DFT results

Calculations on Fe4GeP3 (Pm, no. 6) (double counting: fixed, bands: pbesol, kelvin: 600) with PBEsol+DMFT at 600 K with a fixed double counting, paramagnetic yield a PM-state E_gap (DMFT) of 0.0 eV, a mass enhancement m*/m from DFT+DMFT of 1.95, a Sommerfeld coefficient γ per formula unit from DMFT of 67.4 mJ/(mol K²), a largest long-time local moment (z component, paramagnetic DMFT) of 0.60 μB and a maximum root-mean-square z component of the instantaneous local moment in DMFT of 1.75 μB.